Simulation summary

[MACE-MPA-0 (machine-learned potential)] Al2Ga2SbBi3 [Pm, no. 6] (remark: doubtful: it relaxed to a cell whose proportions differ from the given one's by over 8%): unit-cell volume = 246.8 Å³, number of atoms in the cell = 8
[r²SCAN+D3(BJ)] 1T-ZrS2: unit-cell volume = 68.10 Å³, number of formula units Z = 1
[r2SCAN meta-GGA] Cr7C3 [Pnma]: unit-cell volume (Z = 4) = 371.2 Å³
[r²SCAN+D4] WOS2 [Pmn2_1, no. 31]: unit-cell volume (8 atoms) = 135.8 Å³
[rev-vdW-DF2] Tl2HgO2 [Pnnm]: unit-cell volume = 225.0 Å³, number of atoms in the cell = 10
[HSE06 hybrid DFT] Cs2Ga(NH2)F4 [P2_1, no. 4]: unit-cell volume (Z = 2) = 355.6 Å³
[HSE06 hybrid DFT] KCuC2 [P4/mmm, no. 123]: unit-cell volume = 92.86 Å³, number of formula units Z = 1
[GGA-PBEsol] Hf4TiCN4 [R3m]: unit-cell volume (hexagonal axes) = 333.9 Å³, number of formula units Z = 3
[revPBE] Mn3InC [Pm-3m, no. 221] (remark: doubtful): unit-cell volume = 62.66 Å³, number of formula units Z = 1, volume per atom = 12.53 Å³
[GGA-PBEsol] Sc4GeO8 [C2/m, no. 12]: unit-cell volume = 309.0 Å³, number of atoms in the cell = 26
[r²SCAN+rVV10] AgHg2GaSe4 [I-42m, no. 121]: unit-cell volume (Z = 2) = 426.9 Å³
[r2SCAN meta-GGA] Hf3Zn2Ga [P-3m1, no. 164]: unit-cell volume = 106.8 Å³, number of formula units Z = 1, volume per atom = 17.80 Å³
[MACE-MPA-0 (machine-learned potential)] Cu3BiTe4 [P-43m, no. 215]: unit-cell volume = 236.1 Å³, number of formula units Z = 1, volume per atom = 29.51 Å³
[r²SCAN+rVV10] KTe2F9 [P-1, no. 2]: unit-cell volume = 367.2 Å³, number of formula units Z = 2, volume per atom = 15.30 Å³
[r²SCAN+rVV10] Rb2MnZrS4 [Fddd, no. 70]: unit-cell volume (Z = 8) = 1939 Å³
[r2SCAN meta-GGA] MoCoNi2 [Pmmn, no. 59]: unit-cell volume (8 atoms) = 92.88 Å³, volume per atom = 11.61 Å³
[GGA-PBEsol] CrPd2Ni3P3 [Amm2, no. 38]: unit-cell volume = 212.6 Å³, number of formula units Z = 2
[r2SCAN meta-GGA] NbGe7C8 [P3m1, no. 156]: unit-cell volume (Z = 1) = 196.0 Å³, volume per atom = 12.25 Å³
[MACE-MPA-0 (machine-learned potential)] A15 Nb3Ga [Pm-3n]: unit-cell volume = 138.3 Å³, number of formula units Z = 2
[r2SCAN meta-GGA] GdRhO3 [Pnma, no. 62]: unit-cell volume = 233.8 Å³, number of formula units Z = 4, volume per atom = 11.69 Å³
[r²SCAN+rVV10] InAlNbTe5 [R3m]: unit-cell volume (hexagonal axes, 24 atoms) = 724.1 Å³
[r2SCAN meta-GGA] YNi2Zn4 [I4/mmm, no. 139]: unit-cell volume = 202.6 Å³, number of formula units Z = 2
[r²SCAN+rVV10] Cs2SrCaCl6 [Fm-3m, no. 225]: unit-cell volume (40 atoms) = 1325 Å³, volume per atom = 33.13 Å³
[PBE+D3(BJ)] CuMgO2 [P-6m2, no. 187]: unit-cell volume = 43.64 Å³, number of formula units Z = 1
[EAM (force field)] CoPtCu2 [Pmmm, no. 47]: unit-cell volume (Z = 1) = 47.58 Å³, volume per atom = 11.90 Å³
[MS2] BaGaBi [P3m1]: unit-cell volume = 99.74 Å³, number of atoms in the cell = 3
[PET-OMAD-S (machine-learned potential)] LaZnSi [P-6m2, no. 187]: unit-cell volume (Z = 1) = 64.87 Å³
[PET-OMAD-S (machine-learned potential)] cubic CsPbCl3: unit-cell volume = 177.2 Å³, number of formula units Z = 1
[r²SCAN+rVV10] Mo2WSe6 [C2/m, no. 12]: unit-cell volume (Z = 2) = 391.2 Å³, volume per atom = 21.73 Å³
[PET-OMAD-S (machine-learned potential)] Sn2TaSe4Te2 [C2/m, no. 12]: unit-cell volume (Z = 2) = 476.7 Å³, volume per atom = 26.48 Å³
[r2SCAN meta-GGA] BaTe [R3m, no. 160]: unit-cell volume (hexagonal axes) = 529.9 Å³, number of formula units Z = 6
[HSE06 hybrid DFT] BiCuOS [P4/nmm, no. 129]: unit-cell volume = 128.1 Å³, number of formula units Z = 2